Computed values

Calculations on NaSbO2(OH)2 (C2/c) with r2SCAN+rVV10 yield a total spin moment of 0.00 μB/formula unit.
With r2SCAN, we obtain for KLi4Pd3F12 (Im-3) a net moment of 1.0 μB per formula unit.
With r2SCAN+rVV10, we obtain for BiNbO4 (C2/c) a net magnetic moment of 0.00 μB per formula unit.
Calculations on La3Co4Si4 (I-43m) with r2SCAN yield a magnetic moment per formula unit of 0.00 μB.
Calculations on CrBrCl (P4/nmm) with PBEsol (remark: another spin order may be lower) yield a net moment of 4.00 μB per formula unit.
Calculations on NaHgCl3 (I-4m2) with r2SCAN+rVV10 yield a total magnetic moment per formula unit of 0.00 μB.
Calculations on Ag2PbCdS4 (Pc) with r2SCAN+rVV10 yield a net moment of 0.00 μB/formula unit.
With r2SCAN, we obtain for Ag3GeTe4 (I-42m) a net magnetic moment per formula unit of 0.00 μB.
With r2SCAN, we obtain for LiB4 (P2/m) a total magnetic moment of 0.00 μB/formula unit.
With r2SCAN+rVV10, we obtain for HgPaSnI6 (P-31c) a total magnetic moment of 0.00 μB/formula unit.
Calculations on Hf5C2 (R-3m) with r2SCAN yield a net moment per formula unit of 0.00 μB.
With r2SCAN+rVV10, we obtain for Ta15Se28 (P321) (remark: the magnetic order is undecided) a magnetic moment per formula unit of 0.00 μB.
With r2SCAN+U, we obtain for YTiO3 (P1) a net magnetic moment of 0.00 μB/formula unit.
Calculations on Mg4ScAl3Cr4S16 (P2/m) with HSE06 yield a net magnetic moment per formula unit of 0.00 μB.
Calculations on SrAcNiO4 (I4mm) with r2SCAN+U yield a magnetic moment of 1.00 μB per formula unit.
With r2SCAN, we obtain for LuMgF5 (C2/c) a net magnetic moment per formula unit of 0.00 μB.
Calculations on Ra2Bi4O7I2 (P1) with r2SCAN+rVV10 yield a magnetic moment per formula unit of 0.00 μB.
With r2SCAN+rVV10, we obtain for Cs2NaLiMn2Te4 (C222) (remark: not the ground state) a net moment per formula unit of 10.0 μB.
Calculations on NaBiS2 (C2/c) with r2SCAN yield a net magnetic moment of 0.00 μB per formula unit.
Calculations on RuNi5Cu2 (P-6m2) with PBEsol (remark: another spin order may be lower) yield a magnetic moment of 3.18 μB/formula unit.
Calculations on Hg6TiV2S6 (R-3) with r2SCAN (remark: the magnetic order is undecided) yield a net moment of 2.41 μB per formula unit.
Calculations on GeV2S4 (Pm) with r2SCAN+rVV10 yield a magnetic moment of 4.00 μB per formula unit.
With r2SCAN, we obtain for Eu2C6SF (P3m1) a total magnetic moment of 13.68 μB per formula unit.
With revPBE, we obtain for TaVSe5 (I4mm) (remark: another spin order may be lower) a total magnetic moment of 0.83 μB per formula unit.